Computed values

At the HSEsol level, TaAs (space group R3m) shows a volume of the conventional unit cell (hexagonal axes) of 204.3 Å³ and a number of formula units Z of 6.
According to r2SCAN, Rb2Mg2AsBi (space group P4mm) has a unit cell volume of 193.2 Å³ and a number of formula units Z of 1.
At the r2SCAN level, ScSnS3 (space group R-3) shows a cell volume V (hexagonal axes, Z = 6) of 743.1 Å³.
According to vdW-DF, tetragonal AuBiF4 (space group I41/amd) has a unit cell volume (24 atoms) of 409.2 Å³.
At the r2SCAN level, tetragonal rubidium tellurate (space group I-42m) shows a volume of the unit cell (14 atoms) of 413.6 Å³.
At the r²SCAN+rVV10 level, SrIrF6 (space group R-3) shows a conventional cell volume (hexagonal axes) of 361.7 Å³ and a number of formula units Z of 3.
At the Stillinger-Weber (force field) level, CdHgS2 (space group P3m1) shows a unit cell volume of 199.9 Å³ and a number of formula units Z of 2.
At the r2SCAN level, monoclinic TlYI4 (space group P21/c) shows a cell volume V (Z = 4) of 1092 Å³ and a volume per atom of 45.48 Å³.
At the r2SCAN level, orthorhombic TiNb6Pb (space group Amm2) shows a unit cell volume (16 atoms) of 297.5 Å³.
At the r2SCAN level, hexagonal ScAlN2 (space group P-6m2) shows a volume of the unit cell (4 atoms) of 46.78 Å³ and a volume per atom of 11.70 Å³.
At the HSE06 level, orthorhombic Ge3Si3C2 (space group Pmm2) shows a unit cell volume of 126.2 Å³, a number of atoms in the cell of 8 and a volume per atom of 15.77 Å³.
At the MACE-MPA-0+D3(BJ) (machine-learned potential) level, trigonal Na2ThBr6 (space group P-31m) shows a conventional cell volume (Z = 1) of 295.1 Å³.
According to MACE-MPA-0 (machine-learned potential), trigonal Cd6Ni2Pt (space group P-3m1) has a unit cell volume of 162.3 Å³, a number of formula units Z of 1 and a volume per atom of 18.04 Å³.
At the vdW-DF2 level, Sr3NbN3 (space group Cmcm) shows a unit cell volume of 594.2 Å³ and a number of atoms in the cell of 28.
At the r²SCAN+rVV10 level, Hf2Zr3SnSb3 (space group Cmcm) shows a conventional cell volume (36 atoms) of 783.4 Å³.
According to PBE, orthorhombic Ba2Pt2Cd (space group Immm) has a unit-cell volume (Z = 2) of 279.3 Å³.
At the CHGNet 0.3.0 (machine-learned potential) level, trigonal Ta2CrV2N5 (space group P3m1) shows a unit cell volume (Z = 1) of 95.52 Å³.
According to r2SCAN, B2 YRh (space group Pm-3m) has a volume of the conventional unit cell of 39.86 Å³ and a number of formula units Z of 1.
According to r2SCAN, rhombohedral InGa4Al3Sb8 (space group R3m) has a cell volume V (hexagonal axes, 48 atoms) of 1435 Å³ and a volume per atom of 29.90 Å³.
At the SCAN level, BiSbO4 (space group Cmmm) shows a cell volume (Z = 2) of 170.3 Å³.
At the r2SCAN level, tetragonal Sr6Ni2O9 (space group I4/m) shows a volume of the unit cell (Z = 2) of 518.5 Å³ and a volume per atom of 15.25 Å³.
At the r2SCAN level, Zr4Pt4SiGe3 (space group Pm) shows a unit cell volume of 203.3 Å³ and a number of formula units Z of 1.
At the PBE+U level, hexagonal Sr3B2Cr3O12 (space group P-62m) shows a unit cell volume of 241.8 Å³ and a number of atoms in the cell of 20.
At the MACE-MPA-0 (machine-learned potential) level, Co2InSb (space group P21) shows a unit cell volume of 126.5 Å³, a number of formula units Z of 2 and a volume per atom of 15.81 Å³.